Sr4CaO5 in I4/m / r²SCAN / unit cell volume 330.0 Å³ / number of atoms in the cell 20
InSH in P-6m2 / rSCAN / unit cell volume 43.34 Å³ / number of formula units Z 1
WBr2Cl in #70 / r²SCAN+U / unit cell volume (64 atoms) 1885 Å³ / volume per atom 29.46 Å³
MnFe6In3GaTiO18 in #7 / r²SCAN+U / unit cell volume 678.0 Å³ / number of formula units Z 2 / volume per atom 11.30 Å³
Ru2CuAl in #225 / HSE06 / unit cell volume (16 atoms) 206.1 Å³ / volume per atom 12.88 Å³
Mg4SO3 in #221 / PBE+D3(BJ) / unit cell volume (8 atoms) 94.41 Å³
KLaCl4 in #123 / GGA-PBEsol / unit cell volume (Z = 1) 168.7 Å³
Ti2SiGe in #47 / r²SCAN / unit cell volume 61.02 Å³ / number of formula units Z 1 / volume per atom 15.26 Å³
Mn2Rh3Ge in #164 / r²SCAN+rVV10 / unit cell volume (Z = 1) 81.84 Å³
CaAl2Si2-type BaMg2As2 / r²SCAN+rVV10 / unit cell volume (5 atoms) 133.7 Å³
Rb2PdH4 in P42/mnm / PET-OMAD-S (machine-learned potential) / unit cell volume (Z = 2) 285.5 Å³ / volume per atom 20.39 Å³
filled skutterudite EuRu4Sb12 / RPBE / unit cell volume (34 atoms) 847.3 Å³
YIn in Cmcm / GGA-PBEsol / unit cell volume (Z = 4) 213.0 Å³
Hf4CN3 in #47 / optB88-vdW / unit cell volume (8 atoms) 94.99 Å³
Ga6AlP7 in #160 / GGA-PBE / unit cell volume (hexagonal axes) 876.4 Å³ / number of formula units Z 3
Zr6GaZn in #187 / GGA-PBEsol / unit cell volume 159.1 Å³ / number of atoms in the cell 8